Crystal & Space group & System & Method & Remark & Result \\
\hline
LaYRu$_2$Si$_2$ & No. 99 & Zr substitutional on Y ($\mathrm{Zr_{Y}}$), sublattice concentration 1/4 & rMS-RPBEl & - & N(E) within ~0.4 eV of E$_F$ 0.616 states/eV per atom \\
Ag2GeS3 & Imm2 & - & optB86b-vdW & - & N(E) within ~0.4 eV of E$_F$ 0.111 states/eV per atom \\
alpha′-Ag3In & Pm-3m & Mn substituting for In, 1 in 8 & BEEF-vdW & doubtful: the cell isn't fully relaxed & N(E) within ~0.4 eV of E$_F$ 0.354 states/eV per atom; spin polarization near E$_F$ -7.36 %; net magnetic moment of the simulation cell (spin only) 4.154 μ_B; maximum atom-resolved spin moment 4.104 μ_B \\
Sc$_6$Zn$_5$Sn & No. 65 & - & r2SCAN & - & N(E) within ~0.4 eV of E$_F$ 0.649 states/eV per atom \\
PbSiGe$_4$ & No. 9 & - & PBEsol & - & N(E) within ~0.4 eV of E$_F$ 0.074 states/eV per atom; Voigt–Reuss–Hill shear modulus 36.83 GPa; modulus of elasticity (Hill average) 91.70 GPa; max. Γ phonon freq. (computed cell) 370.2 cm⁻¹; energy of mixing ΔE$_{mix}$ (reference states: PbGe$_2$ and SiGe$_2$, both in space group Imm2) 16.59 meV per atom; Poisson's ratio (Hill) 0.245 \\
ordered In$_{2.5}$Ga$_{0.5}$S$_4$ & No. 82 & neutral In vacancy ($\mathrm{V_{In}}$) (6-fold site), 28-atom supercell & r²SCAN+SOC & - & N(E) within ~0.4 eV of E$_F$ 0.107 states/eV per atom \\
Sr$_2$Au$_4$Ge$_3$As & No. 115 & neutral Ge vacancy ($\mathrm{V_{Ge}}$) (4-fold site), 30-atom supercell & TM & - & N(E) within ~0.4 eV of E$_F$ 0.402 states/eV per atom \\
La$_4$O & No. 221 & - & BEEF-vdW & - & N(E) within ~0.4 eV of E$_F$ 1.256 states/eV per atom; Voigt–Reuss–Hill shear modulus 24.67 GPa; modulus of elasticity (Hill average) 62.86 GPa; C$_{11}$ 66.87 GPa; C$_{12}$ 36.07 GPa; C$_{44}$ 33.84 GPa \\